First-principles data

Ti$_3$ZrSi$_2$Ge$_2$ (space group Pm, No. 6) / DFT (PBEsol) / unit cell volume 126.3 Å³ / number of formula units Z 1
Hg$_4$Ir (space group Im$\bar{3}$m, No. 229) / r2SCAN meta-GGA / unit cell volume 246.6 Å³ / number of formula units Z 2
YCuAs2 (space group P4/nmm) / MACE-MPA-0 (machine-learned potential) / unit cell volume 152.3 Å³ / number of atoms in the cell 8
RaCu2GeS4 (space group P3121) / HSE06 hybrid DFT / cell volume 541.9 Å³ / number of formula units Z 3
AlInMg$_6$ (space group Amm2, No. 38) / OFR2 / unit-cell volume (16 atoms) 337.3 Å³
CdSnTe$_2$ (space group P4/mmm, No. 123) / r2SCAN meta-GGA / conventional cell volume (4 atoms) 120.0 Å³
VTi$_2$Si$_3$ (space group Amm2, No. 38) / PET-OMat-S (machine-learned potential) / conventional cell volume 168.8 Å³ / number of atoms in the cell 12 / volume per atom 14.07 Å³
CuAu-ordered AlGaN$_2$ / DFT (PBE) / unit-cell volume 44.78 Å³ / number of formula units Z 1
Zr2MoWSi2 (space group C2/m) / PET-MAD-S 1.6 (machine-learned potential) / volume of the unit cell (12 atoms) 205.4 Å³
WNbS$_3$Se (space group Cm, No. 8) / PBE+D3(BJ) / volume of the conventional unit cell (24 atoms) 449.5 Å³
rhodium disulfide (RhS$_2$) (space group Pnnm, No. 58) / DFT (PBE) / cell volume V 100.4 Å³ / number of atoms in the cell 6
Ga$_4$Bi$_2$O$_9$ (space group Pbam, No. 55) / r2SCAN+D3 / unit-cell volume 386.1 Å³ / number of atoms in the cell 30 / volume per atom 12.87 Å³
Co3PtSi4 (space group R3) / MACE-MPA-0 (machine-learned potential) / unit-cell volume (hexagonal axes) 280.9 Å³ / number of formula units Z 3
PuAlO$_3$ (space group Pm$\bar{3}$m, No. 221) / r2SCAN meta-GGA / volume of the conventional unit cell (Z = 1) 52.50 Å³ / volume per atom 10.50 Å³
wurtzite gallium arsenide / r2SCAN+rVV10 / unit-cell volume 90.08 Å³ / number of formula units Z 2
LiSr2RuO6 (space group I4/m) / SevenNet-0 (machine-learned potential) / unit cell volume 245.2 Å³ / number of formula units Z 2